First-principles data

* CuPdLu₂ in Pmc2₁: PET-OMat-S (machine-learned potential) conventional cell volume 164.7 Å³, number of formula units Z 2